compound  space group  functional  result
Au2Ca5Ge2  Cmce  r2SCAN  E_hull 57 meV atom⁻¹; cohesive energy per atom 3.51 eV/atom; electronic density of states at the Fermi level N(EF) 0.49 per eV per atom; γ_bare 10.44 mJ/(mol K²); density ρ 5.21 g/cm^3; formation energy per atom including spin-orbit coupling -0.734 eV/atom
Ca3PdGe3  Cmcm  r2SCAN  E_hull 40 meV atom⁻¹; cohesive energy per atom 3.89 eV/atom; electronic density of states at the Fermi level N(EF) 0.34 per eV per atom; γ_bare 5.60 mJ/(mol K²); density ρ 4.70 g/cm^3
Y2Ru3Cu  R-3m  PBEsol+DMFT  Sommerfeld coefficient γ 17.946 mJ/(mol K²)
Rh3La5  P-1  r2SCAN  E_hull 0.0 meV atom⁻¹; cohesive energy per atom 5.17 eV/atom; electronic density of states at the Fermi level N(EF) 0.71 per eV per atom; γ_bare 13.36 mJ/(mol K²); density ρ 7.28 g/cm^3